Computed values

Nb<sub>14</sub>ZnSn [P4/mmm, #123] by r2SCAN → density of states within about 0.4 eV of the Fermi energy 1.013 states/eV per atom
Ag<sub>3</sub>AuSb<sub>4</sub>Te<sub>4</sub> [P-1, #2], P-1 order with 50% unlike pairs by PBEsol → density of states within about 0.4 eV of the Fermi energy 0.301 states/eV per atom, energy per atom referenced to the Cm atomic arrangement -0.904 meV per atom
TaNbZn4Tl2 [P4/mmm], +0.5% biaxial strain in the (110) plane by r2SCAN → density of states within about 0.4 eV of the Fermi energy 0.266 states/eV per atom, total energy per atom referenced to zero strain 0.528 meV per atom, average in-plane stress (tensile positive) 1.137 GPa
Pt<sub>2</sub>Al<sub>3</sub> [P-3m1, #164], In dopant on a Pt site, 8.33% In by optB88-vdW → density of states within about 0.4 eV of the Fermi energy 0.188 states/eV per atom
La<sub>2</sub>MoSTe<sub>4</sub> [Pm, #6] by r2SCAN+D3(BJ) → density of states within about 0.4 eV of the Fermi energy 0.622 states/eV per atom
Nb<sub>10</sub>Pb<sub>7</sub> [P-31m, #162], -2.4% biaxial strain in the (0001) plane by r2SCAN+SOC → density of states within about 0.4 eV of the Fermi energy 0.627 states/eV per atom, total energy per atom referenced to zero strain 13.40 meV per atom, average in-plane stress (tensile positive) -4.075 GPa
CaRu<sub>2</sub>S<sub>4</sub>O<sub>2</sub> [C2, #5] by TASK → density of states within about 0.4 eV of the Fermi energy 0.561 states/eV per atom
Mg6RhIn2 [P31m], neutral Rh-on-In antisite, 54-atom cell by PBEsol → density of states within about 0.4 eV of the Fermi energy 0.388 states/eV per atom
NpGa2 [P6/mmm] by HSE06 → density of states within about 0.4 eV of the Fermi energy 0.468 states/eV per atom, electron spin polarization in an energy window around E<sub>F</sub> 20.76 %, maximum site-projected spin moment 3.827 Bohr magnetons
HfScNb<sub>2</sub> [Cmm2, #35] by r2SCAN → density of states within about 0.4 eV of the Fermi energy 1.405 states/eV per atom
Mg<sub>2</sub>RhAl<sub>4</sub>Ge<sub>2</sub> [C2/m, #12], neutral Ge vacancy, 36-atom cell by r2SCAN → density of states within about 0.4 eV of the Fermi energy 0.228 states/eV per atom
Ta2Ti3WRu6 [Immm] by HISS → density of states within about 0.4 eV of the Fermi energy 0.272 states/eV per atom, ΔH<sub>mix</sub> relative to Ta<sub>5</sub>WRu<sub>6</sub> (Immm) and Ti<sub>5</sub>WRu<sub>6</sub> (Immm) 46.75 meV per atom
PuRuB<sub>4</sub> [Cmmm, #65], +3% uniaxial strain along [010], other dimensions held by HSE06 (remark: not the ground state) → density of states within about 0.4 eV of the Fermi energy 0.119 states/eV per atom, electron spin polarization in an energy window around E<sub>F</sub> 20.68 %, maximum site-projected spin moment 4.461 Bohr magnetons
FePtNiCu [I-4m2, #119] by LDA → density of states within about 0.4 eV of the Fermi energy 0.672 states/eV per atom, electron spin polarization in an energy window around E<sub>F</sub> -31.99 %, maximum site-projected spin moment 2.895 Bohr magnetons
ordered Zr<sub>0.25</sub>Ti<sub>1.75</sub>C [Pm, #6] by r2SCAN+SOC → density of states within about 0.4 eV of the Fermi energy 0.622 states/eV per atom
L12 NbRu<sub>3</sub> by optB86b-vdW → density of states within about 0.4 eV of the Fermi energy 1.116 states/eV per atom
ordered Sn<sub>0.5</sub>Si<sub>6.5</sub>C [P-42m, #111] by HSE06 → density of states within about 0.4 eV of the Fermi energy 0.042 states/eV per atom
Ni<sub>2</sub>Pd<sub>2</sub>Au<sub>3</sub>In<sub>2</sub> [P-1, #2], P-1 order with 43% unlike pairs by SG4 → density of states within about 0.4 eV of the Fermi energy 0.505 states/eV per atom
Y4IrTe3 [Cmmm], Sc substituting for Y (next to 2 Ir and 4 Te), 1 in 16 by optB88-vdW → density of states within about 0.4 eV of the Fermi energy 0.634 states/eV per atom
La3CeCu2O8 [#38], at 4 GPa by BEEF-vdW (remark: doubtful: the average over energy may be far from the value at the Fermi level itself, and can even change the other way) → density of states within about 0.4 eV of the Fermi energy 0.774 states/eV per atom
TiAl3-type Pd<sub>3</sub>In, Ca dopant on a Pd site (site 2 of 2), 1 in 24 by WC → density of states within about 0.4 eV of the Fermi energy 0.434 states/eV per atom
SnCo<sub>3</sub>Ge<sub>2</sub> [P6/mmm, #191], neutral Sn vacancy, 36-atom cell by r2SCAN → density of states within about 0.4 eV of the Fermi energy 0.564 states/eV per atom, electron spin polarization in an energy window around E<sub>F</sub> -19.39 %, total spin magnetic moment of the cell 3.639 Bohr magnetons, maximum site-projected spin moment 0.883 Bohr magnetons
Zr<sub>2</sub>Si [I4/mcm, #140], Re dopant on a Si site, 12.5% Re by r2SCAN → density of states within about 0.4 eV of the Fermi energy 0.719 states/eV per atom
La<sub>4</sub>Ni<sub>6</sub>Au<sub>2</sub>SiGe<sub>7</sub> [I-42m, #121], +1% biaxial strain in the (001) plane by r2SCAN+rVV10 → density of states within about 0.4 eV of the Fermi energy 0.529 states/eV per atom, total energy per atom referenced to zero strain 1.638 meV per atom, average in-plane stress (tensile positive) 1.567 GPa